Computed values

ordered Hf0.5Ti0.5WSi2 [Pmmm, no. 47] was studied in r²SCAN+SOC, where its volume of the unit cell equals 119.6 Å³ and its number of atoms in the cell equals 8.